{"compound": "PaRu2Au", "space_group": "P4/mmm", "method": "DFT-r2SCAN", "ρλ product along the least favorable axis [×10⁻¹⁶ Ω m²]": 13.1, "degree of transport spin polarisation [%]": -13}
{"compound": "Y3Pt4Ge6", "space_group": "P21/m", "system": "neutral Y vacancy, site 2e at 0.77 0.25 0.06, Y-rich", "method": "DFT-r2SCAN", "defect formation energy (no ionic relaxation) [eV]": 3.91, "change in net magnetic moment [Bohr magnetons]": 0.0}
{"compound": "Li2HgZnCl6", "space_group": "R3", "method": "DFT-r2SCAN", "E_above_hull [meV/atom]": 51, "cohesive energy of the solid [eV/atom]": 2.72, "mass density [g cm⁻³]": 3.95, "ΔH_f (incl. SOC) [eV/atom]": -1.430}
{"compound": "strontium aluminate (SrAl2O4)", "space_group": "#173", "system": "H interstitial", "method": "r2SCAN with HSE06 band edges", "(+/-) thermodynamic transition level above the valence band edge [eV]": 3.93, "(+/-) thermodynamic transition level below the conduction band edge [eV]": 1.90}
{"compound": "TiNbMoAl", "space_group": "#99", "system": "+3.6% shear strain between [001] and [110]", "method": "DFT-HSE06", "DOS within ~0.2 eV of E_F [states/eV per atom]": 0.309, "average v_F [10⁵ m/s]": 3.192, "energy difference ΔE with respect to the unstrained lattice [meV/atom]": 5.421, "σ_shear [GPa]": 2.779}
{"compound": "Cs2RbInP2", "space_group": "#72", "system": "Ba on the Rb site", "method": "DFT-HSE06", "(+/0) thermodynamic transition level above the valence band edge [eV]": 1.53, "(+/0) thermodynamic transition level below the conduction band edge [eV]": 0.03}
{"compound": "CaHf4(PO4)6", "space_group": "#148", "method": "DFT-r2SCAN", "remark": "without LO-TO splitting", "maximum zone-center phonon frequency (no LO-TO splitting) [1/cm]": 1243}
{"compound": "Ni2RuCu", "space_group": "#123", "method": "DFT-r2SCAN", "magnetization [T]": 0.27, "spin polarisation at the Fermi level [%]": 5}